Simulation summary

compound, space group, system, theory, result
Ti2Cu2Zn, Cmmm, -, DFT (r2SCAN), imaginary dielectric function ε_2 (interband only) at 3 eV 12; imaginary dielectric function ε_2 (interband only) at 5 eV 10
ScFeCo2, R-3m, -, DFT (r2SCAN), average net Bader charge per Sc atom 1.52 e; average net Bader charge per Fe atom -0.22 e; average net Bader charge per Co atom -0.65 e
CoPtPd2Si5, P3m1, "uniaxial ε_[0001] = +3%, ε_⊥ = 0", PET-MAD-S 1.6 (machine-learned potential), elastic strain energy 7.943 meV atom⁻¹; uniaxial normal stress (compression negative) 5.278 GPa
Ba8Bi4OF2, I4/mmm, -, r2SCAN+rVV10, principal EFG component V_zz at the O site 5.65 ×10²¹ V/m²; electric field gradient asymmetry η at the oxygen nucleus 0.00; unsigned quadrupole coupling constant (QCC) of O 3.50 MHz; highest NQR transition frequency for O 1.05 MHz; principal EFG component V_zz at the F site -2.11 ×10²¹ V/m²; electric field gradient asymmetry η at the fluorine nucleus 0.00